Simulation summary

Q: What does r²SCAN give for La₂CoSi₃(202̄1) [P6/mmm] (outermost layer CoSi₃, subsurface 4 La)?
A: The μ_loc (topmost Co atoms) is 0.75 Bohr magnetons.